Computed values

r2SCAN+rVV10 run on ZrH2(101) (I4/mmm) on Ga7Te10(01-12) (R32) finished: shortest distance across = 2.16 Å, interface dipole = -1.33 eV
r2SCAN+rVV10 run on FeTeMoO6 [P21212] (remark: not the ground state) finished: formation energy = -1.63 eV/atom
r2SCAN+rVV10 run on Zr4N [Cmce, orthorhombic] finished: volume = 19.4 Å³/atom
r2SCAN with HSE06 band edges run on beta-zinc pyrovanadate [C2/m, monoclinic], O vacancy (Vac(O)), 2c lattice site at (0, 0, 0.5) in reduced coordinates (remark: further charges may be stable; The perfect crystal gains by a distortion that a defect or a carrier set off in another calculation, so it is probably unstable at 0 K, and these numbers are for the undistorted form) finished: zero phonon line (hole capture at charge +1) = 3.36 eV, relaxation energy (hole capture at charge +1) = 1.27 eV, mean phonon energy (hole capture at charge +1) = 60 meV, lower bound on the Huang Rhys factor (hole capture at charge +1) = 21.2, classical barrier to nonradiative capture (hole capture at charge +1) = 0.87 eV, emission peak if radiative (hole capture at charge +1) = 2.10 eV
PBEsol run on In2HfSiO7 [Cm, monoclinic], Pb at the In position (PbIn), 1/6 substitution finished: net spin moment of the cell = 0.998 μB, largest spin moment on one atom = 0.213 μB
r2SCAN run on NbNiRh [Amm2, orthorhombic] finished: plasma frequency = 2.45 eV, rms Fermi velocity = 2.56 ×10⁵ m/s, resistivity times mean free path = 23.6 ×10⁻¹⁶ Ω m², lowest plasma frequency = 1.85 eV, highest plasma frequency = 2.95 eV, resistivity times mean free path along best axis = 17.2 ×10⁻¹⁶ Ω m²
r2SCAN run on Mg5NiO6 [C2/m] finished: net magnetic moment = 0.00 μB/atom
r2SCAN run on RaVN2 [Cmce, orthorhombic] finished: energy above hull = 13 meV/atom, cohesive energy = 5.12 eV/atom, density = 7.25 g/cm³, formation energy with spin-orbit coupling = -1.188 eV/atom
r2SCAN run on Sr2AgF6 [P-1, triclinic] finished: other spins edge below the valence band top = 0.15 eV, other spins edge above the conduction band bottom = 3.97 eV
r2SCAN+rVV10 run on Bi3Se4(0001) (R-3m) on SiSe2(100) (Ibam) (remark: this method failed a lab check: work of separation) finished: work of separation = 0.14 J/m²
r2SCAN+rVV10 run on a-(SnO2)0.72(SiO2)0.28 (remark: a learned potential made the glass; this method failed its lab check; its conductivities tend to be low) finished: Allen-Feldman thermal conductivity (100 K) = 0.355 W/(m K), Allen-Feldman thermal conductivity (150 K) = 0.462 W/(m K), Allen-Feldman thermal conductivity (200 K) = 0.534 W/(m K), Allen-Feldman thermal conductivity (250 K) = 0.584 W/(m K), Allen-Feldman thermal conductivity (400 K) = 0.664 W/(m K), Allen-Feldman thermal conductivity (500 K) = 0.690 W/(m K)
HSE06+D3(BJ) run on C4H4N8 [P21/c] finished: theoretical band gap = 3.35 eV
r2SCAN+rVV10 run on ordered InSb0.25As0.75 [P-43m, cubic] finished: states at Fermi level with spin-orbit coupling = 0.00 per eV per atom
r2SCAN run on CuFePtCr2Te4 [P3m1, trigonal] (remark: the magnetic order is undecided) finished: net magnetic moment = 0.38 μB/atom
r2SCAN+rVV10 run on HgSnSe [Cmme, orthorhombic] finished: states at the Fermi level per eV per atom of its element (Hg 5d) = 0.005, states at the Fermi level per eV per atom of its element (Sn 5s) = 0.015, states at the Fermi level per eV per atom of its element (Sn 5p) = 0.082, states at the Fermi level per eV per atom of its element (Se 4p) = 0.045
r2SCAN+rVV10 run on amorphous Sn67Si20Mg13 oxide (remark: a learned potential made the glass) finished: density = 5.342 g/cm³, Young's modulus = 113.064 GPa, mean coordination of the cations = 5.340, mean bond length = 1.992 Å, formation energy = -2.080 eV/atom
r2SCAN with hybrid band edges run on a-Nb0.7Ti0.3O2.35/4H-SiC heterojunction (remark: a learned potential made the glass) finished: hole barrier = 2.38 eV
r2SCAN run on GdY15O24 [C2, monoclinic] finished: net magnetic moment = 0.17 μB/atom
PET-OMAD-S (machine-learned potential) run on Rb2AuAgSe2 [C2/m, monoclinic] finished: lowest optical phonon at the zone centre (negative if imaginary) = 11.34 cm⁻¹
HSE06 run on α-arsenic(III) selenide, As interstitial (As(i)) (remark: further charges may be stable) finished: transition level above valence band (+3/+2) = 0.37 eV, transition level below conduction band (+3/+2) = 1.70 eV, transition level above valence band (+2/+1) = 0.47 eV, transition level below conduction band (+2/+1) = 1.60 eV
r2SCAN+U run on Ni2FeNbO6 [R3, rhombohedral] finished: bulk modulus = 192 GPa
r2SCAN run on Ag5SiO4 [Pnnm, orthorhombic] finished: distance to the next valence band = 0.05 eV
r2SCAN+U run on Pa2NpO6 [P-3m1, trigonal] finished: interband ε2 (3 eV) = 0.52, interband ε2 (5 eV) = 4.4
rVV10 run on Au2N2C2SO [Pm] finished: volume = 18.1 Å³/atom